Compound & Space group & Functional & Remark & Result \\
\hline
glassy 52.3HfO2-34.1TiO2-13.6La2O3 (mol%) & - & r2SCAN+rVV10 & a learned potential made the glass & volumetric mass density 7.065 g/cm^3; Young's modulus 112.688 GPa; cation coordination number (mean) 6.309; average bond length d_avg 2.171 Å; formation energy -3.647 eV per atom \\
K5HfO3N & Pbca & DFT-r2SCAN & - & ρ_calc 3.41 g/cm^3; decomposition energy ΔE_d (compound minus competing phases) 109 meV/atom; cohesive energy (E_coh) 3.96 eV per atom \\